DFT results

## orthorhombic Y2Zn2Si3 (space group Cmcm)
DFT-r2SCAN results
Y 4d orbital occupancy per atom: 2.5
band center ε_4d − EF of occupied Y states: -2.94 eV
Zn 3d orbital occupancy per atom: 9.9
band center ε_3d − EF of occupied Zn states: -8.37 eV
Si 3p orbital occupancy per atom: 3.3
band center ε_3p − EF of occupied Si states: -3.91 eV